DFT results

r²SCAN predicts that Ba6NpO8 in Fm-3m has a unit-cell volume of 1298 Å³ and a number of formula units Z of 4.

PET-OMat-S (machine-learned potential) gives Co2PtAl4 in C2/m a unit cell volume (14 atoms) of 192.8 Å³ and a volume per atom of 13.77 Å³.

r²SCAN+rVV10 predicts that Ba2CaBi2 in Cmc21 has a cell volume of 867.0 Å³ and a number of formula units Z of 4.

MACE-MPA-0 (machine-learned potential) gives Co2AgSn in P4/mmm a unit cell volume of 58.91 Å³ and a number of atoms in the cell of 4.

mBEEF gives MgCdZn₅O₇ in R3m, rhombohedral (remark: doubtful: the differences between the cells may be largely numerical noise or rounding) a volume of the unit cell (hexagonal axes) of 532.6 Å³ and a number of atoms in the cell of 42.

r²SCAN predicts that TiHfWC3 in Imm2 has a unit cell volume of 130.6 Å³ and a number of atoms in the cell of 12.

r²SCAN gives MgBeZnSe3 in P3m1 a unit cell volume (6 atoms) of 132.0 Å³.

PBEsol predicts that rh-In₂O₃ has a conventional cell volume (hexagonal axes) of 382.5 Å³ and a number of formula units Z of 6.

AM05 predicts that SrMgSe₂ in P4/mmm, tetragonal has a unit cell volume (4 atoms) of 103.8 Å³ and a volume per atom of 25.96 Å³.

PBE gives Na3VO4 in P-43n a unit-cell volume (Z = 2) of 231.0 Å³ and a volume per atom of 14.44 Å³.

PET-OMat-S (machine-learned potential) predicts that VCr₂ in P3̄m1, trigonal has a unit cell volume (3 atoms) of 37.53 Å³ and a volume per atom of 12.51 Å³.

r²SCAN gives LaWO4 in I41/a a conventional cell volume (Z = 4) of 343.3 Å³.